{"formula": "C7H7KO6S", "sg": "P-1, triclinic", "xc": "r2SCAN+rVV10", "isochoric heat capacity C_V at T = 50 K [J/(mol K)]": 59, "isochoric heat capacity C_V at T = 100 K [J/(mol K)]": 114, "isochoric heat capacity C_V at T = 200 K [J/(mol K)]": 187, "isochoric heat capacity C_V at T = 298 K [J/(mol K)]": 249, "isochoric heat capacity C_V at T = 600 K [J/(mol K)]": 374, "isochoric heat capacity C_V at T = 1000 K [J/(mol K)]": 449}